Simulation summary

formula; symmetry; case; method; remark; calculated E_gap [eV]
Ca4N2S; Cmcm; -; r²SCAN; -; 1.37
MgS; F-43m; -; vdW-DF3-opt2; -; 3.36
BaMgTaN₃; Cmcm, orthorhombic; -; HSE; -; 2.62
BaCo₃Pb₂; P6/mmm, hexagonal; -; HISS; doubtful: the cell isn't fully relaxed; 0.00
Ga₅N₄As; Imm2, orthorhombic; -; HISS; doubtful; 0.39
Cs₂InTiCl₆; Immm, orthorhombic; -; r2SCAN+U+rVV10; -; 1.70
MgCd₂As₂; P-3m1, trigonal; -; HSE; -; 0.47
Cd₃S₂Te; I-4m2, tetragonal; -; HSE; -; 1.44
HfSnS₂; R-3m, rhombohedral; -; HSE; -; 0.00
ZnAl2O4 spinel; Fd-3m; -1.5% uniaxial strain along [111]; DD-PBE0; -; 7.33
HgGa₂Se₂; R-3m, rhombohedral; -; HSE; -; 1.79
Ge4SPoTe2; Fmm2; -; SCAN0; doubtful; 1.14